Task: estimate the PBE result for Fe3Si (space group Pm-3n).
Answer: volume of the unit cell 91.47 Å³ and number of formula units Z 2

Task: estimate the r2SCAN result for CsRuIr2As3 (space group C2/m).
Answer: volume of the unit cell (Z = 12) 2211 Å³

Task: estimate the r2SCAN result for ClLiO3 (space group P1).
Answer: volume of the unit cell (20 atoms) 266.6 Å³

Task: estimate the PET-OMat-S (machine-learned potential) result for FeAu2Ga (space group Fm-3m) (remark: not the ground state).
Answer: volume of the unit cell 258.2 Å³, number of atoms in the cell 16 and volume per atom 16.14 Å³

Task: estimate the MACE-MPA-0 (machine-learned potential) result for 211 MAX phase AlCZr2.
Answer: volume of the unit cell (8 atoms) 138.1 Å³

Task: estimate the LDA result for zinc-blende CdTe.
Answer: volume of the unit cell (8 atoms) 264.9 Å³

Q: What does SevenNet-l3i5 (machine-learned potential) give for Cs2LiCoF6 (space group P-3m1)?
A: The volume of the unit cell is 176.5 Å³ and the number of atoms in the cell is 10.

Task: estimate the PET-MAD-S 1.6+D3(BJ) (machine-learned potential) result for Ga2SiSe (space group I-42d).
Answer: volume of the unit cell 364.5 Å³ and number of atoms in the cell 16

Task: estimate the r²SCAN+rVV10 result for CsLi2AlAs2 (space group Ibam).
Answer: volume of the unit cell 1108 Å³ and number of atoms in the cell 48

Q: What does SevenNet-0 (machine-learned potential) give for BaMg2O8P2 (space group P-3)?
A: The volume of the unit cell is 205.0 Å³ and the number of formula units Z is 1.

Q: What does r2SCAN give for CaGe2Tc2 (space group Imma)?
A: The volume of the unit cell is 376.4 Å³ and the number of formula units Z is 4.

Task: estimate the r2SCAN result for HfN4Sc4Si (space group R-3m).
Answer: volume of the unit cell (hexagonal axes, 30 atoms) 385.2 Å³

Q: What does MS1 give for Al5Rh (space group P-62m)?
A: The volume of the unit cell (6 atoms) is 90.68 Å³.

Q: What does r²SCAN+D3(BJ)-ATM give for InK2O4Tl (space group P2/m)?
A: The volume of the unit cell is 119.7 Å³, the number of atoms in the cell is 8 and the volume per atom is 14.96 Å³.

Task: estimate the r²SCAN+rVV10 result for Li2SnSiSe4 (space group I-42m).
Answer: volume of the unit cell 361.0 Å³ and number of formula units Z 2

Task: estimate the r2SCAN result for Y3ScIn (space group Cmcm).
Answer: volume of the unit cell 570.6 Å³, number of formula units Z 4 and volume per atom 28.53 Å³

Task: estimate the PBE+D3(BJ) result for In4SSeTe2 (space group P3m1).
Answer: volume of the unit cell 248.2 Å³ and number of formula units Z 1

Task: estimate the PBEsol result for Ag2Al3Cu2 (space group I4mm).
Answer: volume of the unit cell (14 atoms) 204.7 Å³ and volume per atom 14.62 Å³

Q: What does rVV10 give for C3H5F5NNb (space group Pna21)?
A: The volume of the unit cell (60 atoms) is 768.6 Å³.

Q: What does r²SCAN+rVV10 give for BrFGe (space group P212121)?
A: The volume of the unit cell is 274.1 Å³ and the number of formula units Z is 4.

Q: What does HSE06 give for AlGaLi2SSe3 (space group P1)?
A: The volume of the unit cell is 179.0 Å³ and the number of formula units Z is 1.

Task: estimate the r²SCAN+rVV10 result for S2SnZn (space group P-6m2).
Answer: volume of the unit cell 217.9 Å³, number of formula units Z 2 and volume per atom 27.24 Å³

Q: What does PBEsol give for Na2Li4Ac2BiSb3 (space group Cm)?
A: The volume of the unit cell is 611.2 Å³ and the number of atoms in the cell is 24.

Task: estimate the PBEsol result for Ir2VZn (space group P4/mmm).
Answer: volume of the unit cell 53.99 Å³ and number of atoms in the cell 4